| compound | space group | functional | total magnetic moment [μB per formula unit] |
|---|---|---|---|
| Th2NbO5 | I4/m | r²SCAN | 0.00 |
| Au4Sn | R-3m | r2SCAN+rVV10 | 0.00 |